Calculated properties

Formula  Symmetry  Functional  Sommerfeld constant [mJ/(mol K²)]  expt.
orthorhombic niobium nitride (NbN)  No. 63  PBEsol+DMFT  1.526  NbN (phase not stated): Sommerfeld coefficient 2.6 mJ/(mol K²) (low-temperature specific heat)